Compound & Symmetry & System & Functional & Remark & Result \\
\hline
weberite-type La3TaO7 & No. 63 & hole carriers & r²SCAN + SOC & - & Seebeck coefficient at 300 K (doping 1e+18 per cm³) 646 μV/K; Seebeck coefficient at 300 K (doping 1e+19 per cm³) 448 μV/K; Seebeck coefficient at 300 K (doping 1e+20 per cm³) 253 μV/K; Seebeck coefficient at 300 K (doping 1e+21 per cm³) 84 μV/K \\
In2SiTe6 & No. 15 & conduction electrons & HSE06 + SOC & - & Seebeck coefficient at 300 K (doping 1e+18 per cm³) -544 μV/K; Seebeck coefficient at 300 K (doping 1e+19 per cm³) -348 μV/K; Seebeck coefficient at 300 K (doping 1e+20 per cm³) -164 μV/K; Seebeck coefficient at 300 K (doping 1e+21 per cm³) -32 μV/K \\
Sr3Ta6Si4O26 & P-62m & electrons & HSE06 + SOC & - & Seebeck coefficient at 300 K (doping 1e+18 per cm³) -636 μV/K; Seebeck coefficient at 300 K (doping 1e+19 per cm³) -437 μV/K; Seebeck coefficient at 300 K (doping 1e+20 per cm³) -238 μV/K; Seebeck coefficient at 300 K (doping 1e+21 per cm³) -35 μV/K \\
CN & No. 58 & conduction electrons & r²SCAN + SOC & - & Seebeck coefficient at 300 K (doping 1e+18 per cm³) -623 μV/K; Seebeck coefficient at 300 K (doping 1e+19 per cm³) -425 μV/K; Seebeck coefficient at 300 K (doping 1e+20 per cm³) -229 μV/K; Seebeck coefficient at 300 K (doping 1e+21 per cm³) -67 μV/K \\
triclinic RuP4 & - & hole carriers & HSE06 + SOC & - & Seebeck coefficient at 300 K (doping 1e+18 per cm³) 591 μV/K; Seebeck coefficient at 300 K (doping 1e+19 per cm³) 395 μV/K; Seebeck coefficient at 300 K (doping 1e+20 per cm³) 215 μV/K; Seebeck coefficient at 300 K (doping 1e+21 per cm³) 69 μV/K \\
BaLa2In2S7 & No. 55 & conduction electrons & r²SCAN + SOC & - & Seebeck coefficient at 300 K (doping 1e+18 per cm³) -327 μV/K; Seebeck coefficient at 300 K (doping 1e+19 per cm³) -147 μV/K; Seebeck coefficient at 300 K (doping 1e+20 per cm³) -53 μV/K \\
AgGaSiO4 & No. 82 & hole carriers & HSE06 + SOC & - & Seebeck coefficient at 300 K (doping 1e+18 per cm³) 767 μV/K; Seebeck coefficient at 300 K (doping 1e+19 per cm³) 569 μV/K; Seebeck coefficient at 300 K (doping 1e+20 per cm³) 372 μV/K; Seebeck coefficient at 300 K (doping 1e+21 per cm³) 187 μV/K \\
Ag3InAl2Se6 & No. 82 & hole carriers & r²SCAN + SOC & The undoped crystal's own electrons and holes change the coefficient by 10 μV/K or more up to 10¹⁸ per cm³ at 900 K, and the second set's often at heavier doping and lower temperature too. Those values hang on the gap, and on giving electrons and holes the same relaxation time. r2SCAN usually makes a gap too narrow. HSE06 gives these bands a gap of 1.75 eV & Seebeck coefficient at 300 K (doping 1e+18 per cm³) 532 μV/K; Seebeck coefficient at 300 K (doping 1e+19 per cm³) 340 μV/K; Seebeck coefficient at 300 K (doping 1e+20 per cm³) 179 μV/K; Seebeck coefficient at 300 K (doping 1e+21 per cm³) 79 μV/K \\
SrZnOTe & No. 186 & hole carriers & r²SCAN + SOC & - & Seebeck coefficient at 300 K (doping 1e+18 per cm³) 428 μV/K; Seebeck coefficient at 300 K (doping 1e+19 per cm³) 238 μV/K; Seebeck coefficient at 300 K (doping 1e+20 per cm³) 88 μV/K; Seebeck coefficient at 300 K (doping 1e+21 per cm³) 20 μV/K \\
LiNbO3-type ZnGeO3 & No. 161 & conduction electrons & HSE06 + SOC & - & Seebeck coefficient at 300 K (doping 1e+18 per cm³) -325 μV/K; Seebeck coefficient at 300 K (doping 1e+19 per cm³) -145 μV/K; Seebeck coefficient at 300 K (doping 1e+20 per cm³) -39 μV/K \\
ordered MgSe0.5S0.5 & No. 122 & hole carriers & HSE06 + SOC & - & Seebeck coefficient at 300 K (doping 1e+18 per cm³) 626 μV/K; Seebeck coefficient at 300 K (doping 1e+19 per cm³) 430 μV/K; Seebeck coefficient at 300 K (doping 1e+20 per cm³) 251 μV/K; Seebeck coefficient at 300 K (doping 1e+21 per cm³) 107 μV/K \\
Ca3AsN & Pm-3m & electrons & r²SCAN + SOC & The undoped crystal's own electrons and holes change the coefficient by 10 μV/K or more up to 10¹⁸ per cm³ at 900 K, and the second set's often at heavier doping and lower temperature too. Those values hang on the gap, and on giving electrons and holes the same relaxation time. r2SCAN usually makes a gap too narrow. HSE06 gives these bands a gap of 1.44 eV & Seebeck coefficient at 300 K (doping 1e+18 per cm³) -437 μV/K; Seebeck coefficient at 300 K (doping 1e+19 per cm³) -244 μV/K; Seebeck coefficient at 300 K (doping 1e+20 per cm³) -87 μV/K; Seebeck coefficient at 300 K (doping 1e+21 per cm³) -24 μV/K \\
K2Au2P2Se6 & No. 12 & conduction electrons & HSE06 + SOC & - & Seebeck coefficient at 300 K (doping 1e+18 per cm³) -426 μV/K; Seebeck coefficient at 300 K (doping 1e+19 per cm³) -234 μV/K; Seebeck coefficient at 300 K (doping 1e+20 per cm³) -85 μV/K; Seebeck coefficient at 300 K (doping 1e+21 per cm³) -25 μV/K \\
ZrTi2Ni4As4 & No. 6 & conduction electrons & r²SCAN + SOC & The undoped crystal's own electrons and holes change the coefficient by 10 μV/K or more up to 10²¹ per cm³ at 300 K, up to 10²¹ at 600 K and up to 10²¹ at 900 K, and the second set's often at heavier doping and lower temperature too. Those values hang on the overlap, and on giving electrons and holes the same relaxation time. r2SCAN can close a real gap. HSE06 gives these bands no gap & Seebeck coefficient at 300 K (doping 1e+18 per cm³) -2 μV/K; Seebeck coefficient at 300 K (doping 1e+19 per cm³) -2 μV/K; Seebeck coefficient at 300 K (doping 1e+20 per cm³) -7 μV/K; Seebeck coefficient at 300 K (doping 1e+21 per cm³) -41 μV/K \\
KScS2 & No. 166 & conduction electrons & HSE06 + SOC & - & Seebeck coefficient at 300 K (doping 1e+18 per cm³) -565 μV/K; Seebeck coefficient at 300 K (doping 1e+19 per cm³) -368 μV/K; Seebeck coefficient at 300 K (doping 1e+20 per cm³) -181 μV/K; Seebeck coefficient at 300 K (doping 1e+21 per cm³) -54 μV/K \\
Ba2Ca2P2Se & I4/mmm & holes & r²SCAN + SOC & The undoped crystal's own electrons and holes change the coefficient by 10 μV/K or more up to 10¹⁸ per cm³ at 600 K and up to 10¹⁹ at 900 K, and the second set's often at heavier doping and lower temperature too. Those values, of which some even have their sign reversed, hang on the gap, and on giving electrons and holes the same relaxation time. r2SCAN usually makes a gap too narrow. HSE06 gives these bands a gap of 1.00 eV & Seebeck coefficient at 300 K (doping 1e+18 per cm³) 545 μV/K; Seebeck coefficient at 300 K (doping 1e+19 per cm³) 347 μV/K; Seebeck coefficient at 300 K (doping 1e+20 per cm³) 152 μV/K; Seebeck coefficient at 300 K (doping 1e+21 per cm³) 36 μV/K \\
Hf3Pt4Bi2Sb2 & No. 121 & hole carriers & HSE06 + SOC & - & Seebeck coefficient at 300 K (doping 1e+18 per cm³) 516 μV/K; Seebeck coefficient at 300 K (doping 1e+19 per cm³) 322 μV/K; Seebeck coefficient at 300 K (doping 1e+20 per cm³) 151 μV/K; Seebeck coefficient at 300 K (doping 1e+21 per cm³) 43 μV/K \\
Zn2SnSiN4 & No. 31 & conduction electrons & HSE06 + SOC & - & Seebeck coefficient at 300 K (doping 1e+18 per cm³) -315 μV/K; Seebeck coefficient at 300 K (doping 1e+19 per cm³) -138 μV/K; Seebeck coefficient at 300 K (doping 1e+20 per cm³) -37 μV/K \\
SrCaZnP2 & No. 36 & conduction electrons & HSE06 + SOC & - & Seebeck coefficient at 300 K (doping 1e+18 per cm³) -506 μV/K; Seebeck coefficient at 300 K (doping 1e+19 per cm³) -308 μV/K; Seebeck coefficient at 300 K (doping 1e+20 per cm³) -116 μV/K; Seebeck coefficient at 300 K (doping 1e+21 per cm³) -14 μV/K \\
SbSe2 & No. 12 & hole carriers & HSE06 + SOC & - & Seebeck coefficient at 300 K (doping 1e+18 per cm³) 622 μV/K; Seebeck coefficient at 300 K (doping 1e+19 per cm³) 424 μV/K; Seebeck coefficient at 300 K (doping 1e+20 per cm³) 234 μV/K; Seebeck coefficient at 300 K (doping 1e+21 per cm³) 71 μV/K \\
HfCu2P2 & P-3m1 & electrons & r²SCAN + SOC & The undoped crystal's own electrons and holes change the coefficient by 10 μV/K or more up to 10²¹ per cm³ at 300 K, up to 10²¹ at 600 K and up to 10²¹ at 900 K, and the second set's often at heavier doping and lower temperature too. Those values hang on the overlap, and on giving electrons and holes the same relaxation time. r2SCAN can close a real gap & Seebeck coefficient at 300 K (doping 1e+18 per cm³) -3 μV/K; Seebeck coefficient at 300 K (doping 1e+19 per cm³) -3 μV/K; Seebeck coefficient at 300 K (doping 1e+20 per cm³) -3 μV/K; Seebeck coefficient at 300 K (doping 1e+21 per cm³) -5 μV/K \\
Mg2ZnF6 & No. 58 & hole carriers & r²SCAN + SOC & The holes are so heavy that they may hop rather than move in bands, which the calculation assumes & Seebeck coefficient at 300 K (doping 1e+18 per cm³) 809 μV/K; Seebeck coefficient at 300 K (doping 1e+19 per cm³) 611 μV/K; Seebeck coefficient at 300 K (doping 1e+20 per cm³) 412 μV/K; Seebeck coefficient at 300 K (doping 1e+21 per cm³) 213 μV/K \\
gamma-GeSe & - & hole carriers & HSE06 + SOC & - & Seebeck coefficient at 300 K (doping 1e+18 per cm³) 205 μV/K; Seebeck coefficient at 300 K (doping 1e+19 per cm³) 245 μV/K; Seebeck coefficient at 300 K (doping 1e+20 per cm³) 74 μV/K \\
AlSb & No. 136 & hole carriers & r²SCAN + SOC & The undoped crystal's own electrons and holes change the coefficient by 10 μV/K or more up to 10¹⁸ per cm³ at 900 K, and the second set's often at heavier doping and lower temperature too. Those values hang on the gap, and on giving electrons and holes the same relaxation time. r2SCAN usually makes a gap too narrow. HSE06 gives these bands a gap of 1.12 eV & Seebeck coefficient at 300 K (doping 1e+18 per cm³) 384 μV/K; Seebeck coefficient at 300 K (doping 1e+19 per cm³) 206 μV/K; Seebeck coefficient at 300 K (doping 1e+20 per cm³) 95 μV/K; Seebeck coefficient at 300 K (doping 1e+21 per cm³) 30 μV/K \\